Simulation summary

crystal  symmetry  lab value  theory  result
ZnS  P3m1  ZnS (sphalerite, F-43m): band gap 3.6 eV (at Γ); ZnS (zinc blende, F-43m): band gap 3.7 eV  GW (G₀W₀@r2SCAN)  calculated least direct gap 3.65 eV; quasiparticle weight at valence top 0.78; quasiparticle weight at conduction bottom 0.82; calculated band gap with spin-orbit coupling 3.64 eV; calculated least direct gap with spin-orbit coupling 3.64 eV
RhPt3  Cmmm  -  r²SCAN  mean Bader basin volume (Rh) 13.7 Å³; mean Bader basin volume (Pt) 15.4 Å³